First-principles data

1. hexagonal B₆CrHf₂ in P6/mmm, #191: DFT-r2SCAN electronic density of states N(E_F) with SO coupling 0.14 per eV per atom, cohesive energy per atom with spin-orbit coupling (SOC) 6.63 eV atom⁻¹
2. monoclinic RhSiTa in P2₁/m, #11: DFT-r2SCAN electronic density of states N(E_F) with SO coupling 0.31 per eV per atom, cohesive energy per atom with spin-orbit coupling (SOC) 6.66 eV atom⁻¹
3. hexagonal In₃PtSi₂Y₃ in P6̄2m, #189: DFT-r2SCAN electronic density of states N(E_F) with SO coupling 0.48 per eV per atom
4. Rh2In2Sn in P-3m1: DFT-r2SCAN electronic density of states N(E_F) with SO coupling 0.41 per eV per atom
5. Ti2TeS2 in P21/m: DFT-r2SCAN electronic density of states N(E_F) with SO coupling 0.08 per eV per atom
6. Ti4InSnC2 in P-6m2: DFT-r2SCAN electronic density of states N(E_F) with SO coupling 0.38 per eV per atom
7. orthorhombic Ag₄Au₂Sr in Cmmm, #65: DFT-r2SCAN electronic density of states N(E_F) with SO coupling 0.33 per eV per atom
8. cubic AlNiPtZn in F4̄3m, #216: DFT-r2SCAN electronic density of states N(E_F) with SO coupling 0.45 per eV per atom, cohesive energy per atom with spin-orbit coupling (SOC) 4.33 eV atom⁻¹
9. Sr4PdTl3 in P4/mmm: DFT-r2SCAN electronic density of states N(E_F) with SO coupling 0.21 per eV per atom
10. orthorhombic Pd₄SbZr in Cmmm, #65: DFT-r2SCAN electronic density of states N(E_F) with SO coupling 0.37 per eV per atom
11. tetragonal AuRh₂Zn₃ in P4/mmm, #123: DFT-r2SCAN electronic density of states N(E_F) with SO coupling 0.25 per eV per atom
12. orthorhombic GaMn₂Pt₅ in Pbam, #55: DFT-r2SCAN electronic density of states N(E_F) with SO coupling 0.35 per eV per atom